Calculations on ZnScInSe3 (P21/m) with r²SCAN+rVV10 shifted to the HSE06 gap yield a calculated onset above band gap of 0.89 eV, an onset of direct absorption at 10 per μm of 2.71 eV, a direct absorption at 589 nm of 0.63 per μm and an efficiency of an ideal solar cell 0.5 μm thick by direct absorption of 11.2 %.
Calculations on MgZrO3 (R3c) with hybrid DFT (HSE06) yield a calculated least direct gap of 6.46 eV and a calculated band gap with spin-orbit coupling of 6.44 eV.
Calculations on a-Se-As-Ge-Ga (18 at.% As, 14 at.% Ge and 6 at.% Ga, balance Se) with r²SCAN+rVV10 (remark: a learned potential made the glass; this method failed its lab check; its conductivities tend to be low) yield a Allen-Feldman thermal conductivity (600 K) of 0.160 W/(m K).
Calculations on LaPd2Au (R-3m) with DFT (r2SCAN) yield a colour CIELAB (L*) of 73, a colour CIELAB (a*) of 2, a colour CIELAB (b*) of 0.00 and a colour CIELAB (C*) of 2.